{"compound": "HfV2S2Se3Te", "space_group": "Cm", "method": "r2SCAN+D3(BJ)", "unit cell volume [Å³]": 390.1, "number of atoms in the cell": 18}
{"compound": "Pt2RhV", "space_group": "Amm2", "method": "r2SCAN meta-GGA", "volume of the unit cell [Å³]": 228.5, "number of atoms in the cell": 16}
{"compound": "AgAs2NaRa", "space_group": "F222", "method": "PET-MAD-S 1.6 (machine-learned potential)", "unit-cell volume (20 atoms) [Å³]": 514.2}
{"compound": "TiWO4", "space_group": "I41md", "method": "r2SCAN meta-GGA", "unit cell volume [Å³]": 261.8, "number of formula units Z": 4}
{"compound": "Cu2Rb2S4Ti", "space_group": "P42/mcm", "method": "r2SCAN meta-GGA", "unit cell volume [Å³]": 415.4, "number of atoms in the cell": 18}
{"compound": "BeS2Zn", "space_group": "P3m1", "method": "DFT (PBE)", "unit-cell volume [Å³]": 69.34, "number of formula units Z": 1}
{"compound": "Al3AsNP", "space_group": "P3m1", "method": "DFT (PBEsol)", "cell volume V (6 atoms) [Å³]": 105.7, "volume per atom [Å³]": 17.62}
{"compound": "wolframite-type magnesium tungsten oxide", "space_group": "P2/c", "method": "r2SCAN meta-GGA", "unit cell volume (Z = 2) [Å³]": 131.3, "volume per atom [Å³]": 10.94}
{"compound": "Au2CuTa", "space_group": "P4/mmm", "method": "AM05", "unit cell volume (4 atoms) [Å³]": 62.08}
{"compound": "MoS5SeTa2", "space_group": "Cm", "method": "r2SCAN+rVV10", "conventional cell volume (18 atoms) [Å³]": 350.1}
{"compound": "CsCoF4", "space_group": "P4/mbm", "method": "r2SCAN+U", "unit cell volume (Z = 2) [Å³]": 194.2}
{"compound": "CaO6PbTi2", "space_group": "Pmc21", "method": "r2SCAN meta-GGA", "unit cell volume [Å³]": 237.4, "number of atoms in the cell": 20}
{"compound": "Cd5SSe3Te", "space_group": "Imm2", "method": "PET-OMat-S (machine-learned potential)", "cell volume [Å³]": 606.4, "number of formula units Z": 2}
{"compound": "ClGdO4Sb2", "space_group": "P4/mmm", "method": "r2SCAN+rVV10", "volume of the unit cell (8 atoms) [Å³]": 125.2}
{"compound": "Ni2HfZrS6", "space_group": "P312", "method": "r2SCAN+rVV10", "unit cell volume [Å³]": 186.1, "number of atoms in the cell": 10}
{"compound": "CoGa4GeTb", "space_group": "P4/mmm", "method": "r2SCAN meta-GGA", "conventional cell volume [Å³]": 119.8, "number of formula units Z": 1, "volume per atom [Å³]": 17.12}
{"compound": "CrV7", "space_group": "I4/mmm", "method": "AM05", "unit cell volume (Z = 2) [Å³]": 204.6, "volume per atom [Å³]": 12.78}
{"compound": "zirconium monotelluride (ZrTe)", "space_group": "P63mc", "method": "DFT-LDA", "unit cell volume (4 atoms) [Å³]": 105.2, "volume per atom [Å³]": 26.30}
{"compound": "As4C12F31IN12", "space_group": "P1", "method": "HSE06+D3", "volume of the unit cell [Å³]": 858.6, "number of atoms in the cell": 60}
{"compound": "CaPt3Si", "space_group": "I4mm", "method": "HSE06 hybrid DFT", "unit cell volume [Å³]": 177.5, "number of atoms in the cell": 10}
{"compound": "NbPd8Ti", "space_group": "P4/m", "method": "MACE-MPA-0 (machine-learned potential)", "unit-cell volume [Å³]": 155.2, "number of atoms in the cell": 10}
{"compound": "Co3Ni", "space_group": "P63/mmc", "method": "r2SCAN meta-GGA", "volume of the unit cell [Å³]": 84.80, "number of atoms in the cell": 8}
{"compound": "Hf4N4Ti", "space_group": "I4/m", "method": "r2SCAN meta-GGA", "unit cell volume (18 atoms) [Å³]": 223.7}
{"compound": "Ta4NBr", "space_group": "P4mm", "method": "vdW-DF-cx", "unit-cell volume [Å³]": 99.72, "number of atoms in the cell": 6}